HSE06+D3 gives Ni2SiO4 in Fd-3m (remark: D3 may have made this false) a bulk modulus of 244 GPa. In the lab, Ni2SiO4 (Fd-3m) shows a bulk modulus of 223 GPa (γ, spinel, powder, isothermal, assumed K' = 4.0, hydrostatic X-ray compression). r²SCAN+U predicts that Ca2CuNi2V3O12 in Iba2 has a bulk modulus of 107 GPa. r²SCAN+U predicts that orthorhombic Cs4BiFeO6 in Pmmn, no. 59 has a bulk modulus of 45 GPa. DFT-r2SCAN predicts that triclinic FeGeSi30 in P1, no. 1 has a bulk modulus of 96 GPa. r²SCAN+U+rVV10 gives monoclinic Mn2ZrF8·6H2O in C2/c, no. 15 a bulk modulus of 49 GPa. DFT-r2SCAN gives tetragonal Cu5ZnIn2 in P4/mmm, no. 123 a bulk modulus of 122 GPa. DFT-r2SCAN predicts that SrIr2Al5 in Immm has a bulk modulus of 65 GPa. DFT-PBEsol predicts that tetragonal BaBe2As2 in I4/mmm, no. 139 has a bulk modulus of 64 GPa. DFT-r2SCAN gives cubic CaHf3N4 in Pm-3m, no. 221 a bulk modulus of 242 GPa. DFT-r2SCAN predicts that TaCoPtAl5 in Pmm2 has a bulk modulus of 158 GPa. DFT-r2SCAN gives hexagonal Ti4AuAlN2 in P-6m2, no. 187 a bulk modulus of 177 GPa. r²SCAN+rVV10 predicts that triclinic ZnSb4(NH3)6S7 in P-1, no. 2 has a bulk modulus of 20 GPa. DFT-r2SCAN predicts that rhombohedral Hf2Zr2N3 in R-3m, no. 166 has a bulk modulus of 228 GPa. DFT-r2SCAN gives orthorhombic YBiSiO5 in Pbca, no. 61 a bulk modulus of 119 GPa. DFT-r2SCAN predicts that orthorhombic SrMgAgAl2 in Imm2, no. 44 has a bulk modulus of 53 GPa. DFT-r2SCAN gives rhombohedral K8Na3Tl13 in R-3m, no. 166 a bulk modulus of 16 GPa.